Computed values

r2SCAN+rVV10 gives Mo4PoTe7 (P-3m1) a unit cell volume (24 atoms) of 625.4 Å³.

PET-OMat (a learned potential that was trained on PBE), at its own relaxed structure and not DFT's gives Cu3Au-type PdCu₃ a unit cell volume (Z = 1) of 51.08 Å³.

PBEsol predicts that IrGeP (Pmn2₁) has a unit cell volume (Z = 2) of 94.25 Å³.

PBEsol gives TaNb₇Pt₄ (I4mm) a unit cell volume of 403.7 Å³, a number of formula units Z of 2 and a volume per atom of 16.82 Å³.

r2SCAN predicts that Li₃AlO₃ (P3̄1m) has a unit cell volume (Z = 2) of 115.2 Å³ and a volume per atom of 8.230 Å³.

HSE06 predicts that CoPSe (P21/c) has a unit cell volume (12 atoms) of 176.1 Å³.

r2SCAN gives SrCu₂PF₈ (P1̄) a unit cell volume of 170.6 Å³ and a number of atoms in the cell of 12.

SOGGA predicts that PbSn₂ZnS₄ (P4mm) has a unit cell volume (8 atoms) of 178.0 Å³.